DFT results

Calculations on Sn on Al's site in amorphous Zr2Al2O7 with HSE06 (remark: this method failed its lab check; a learned potential made the glass) yield a standard deviation over sites of the transition level above valence band (+1/0) of 0.70 eV, a standard deviation over sites of the transition level above valence band (0/-1) of 0.29 eV and a standard deviation over sites of the transition level above valence band (+1/-1) of 0.49 eV.

Calculations on trigonal BaBi₂O₆ (barium bismuth oxide) (P3̄1m) with PBEsol yield a formation energy of -1.43 eV per atom.

Calculations on trigonal Y₂H₂Br₃Cl (P3m1) with r²SCAN+rVV10 shifted to the HSE06 gap yield a refractive index at 589 nm (across c) of 2.14 and a refractive index at 589 nm (along c) of 2.04.

With r²SCAN, we obtain for orthorhombic Ca₁₂Zn₅In intermetallic (Immm) a magnetisation of 0.002 T and a spin polarisation at Fermi level of 4 %.